First-principles data

Formula	Space group	Functional	Total magnetic moment [μB per formula unit]
FeZn2H6	No. 225	r2SCAN	0.00
K2MgCl4	No. 139	r2SCAN+rVV10	0.00
CsLi6Ti12B32	No. 191	r2SCAN	0.00
ThMn4Sn2	No. 136	r2SCAN	0.00
Sr3Ru(CN)4	No. 160	r2SCAN+rVV10	0.00
Sr3Sn	No. 62	r2SCAN	0.00
VHfS4	P2/m	LDA	0.06
TlTe	No. 160	r2SCAN+rVV10	0.00